Simulation summary

Within r²SCAN, Y4TiN4 (I4/m, no. 87) (remark: the magnetic order is undecided) is found to have a magnetic moment per formula unit of 0.00 μB. Within r²SCAN+U+rVV10, RbCaMn2Br8 (P-3, no. 147) is found to have a magnetic moment per formula unit of 9.0 μB. Within GGA-PBEsol, FePt3 (I4/mmm, no. 139) is found to have a magnetic moment per formula unit of 3.76 μB. Within r²SCAN, SnNb2O4 (Pmma) is found to have a magnetic moment per formula unit of 0.00 μB. Cs2Pt3Te2Se2 (Fmm2, no. 42) was studied in GGA-PBE, where its magnetic moment per formula unit equals 0.00 μB. Within r²SCAN, Sr2ScVO6 (C2/m, no. 12) is found to have a magnetic moment per formula unit of 0.00 μB. Cd3ClF5 (R-3m, no. 166) was studied in r²SCAN+rVV10, where its magnetic moment per formula unit equals 0.00 μB. NaAlTe2 (I4/mcm, no. 140) was studied in GGA-PBE, where its magnetic moment per formula unit equals 0.00 μB. BaAg2P4 (I4/mmm, no. 139) was studied in r²SCAN, where its magnetic moment per formula unit equals 0.00 μB. Within r²SCAN, YSc12Zr5 (C2/m, no. 12) is found to have a magnetic moment per formula unit of 3.11 μB. Within GGA-PBE, CoWOF6 (Cmc21) is found to have a magnetic moment per formula unit of 0.00 μB. Mg4Ga2N (I41/amd) was studied in r²SCAN, where its magnetic moment per formula unit equals 0.00 μB. LiSc2Os (Fm-3m, no. 225) was studied in r²SCAN+rVV10, where its magnetic moment per formula unit equals 0.00 μB. Within r²SCAN, CsYSc4Zr2N8 (P63/mmc) is found to have a magnetic moment per formula unit of 0.00 μB. Sn5SiO3 (P21, no. 4) was studied in GGA-PBEsol, where its magnetic moment per formula unit equals 0.00 μB. Within r²SCAN, NbIr2B2 (Cc) is found to have a magnetic moment per formula unit of 0.00 μB.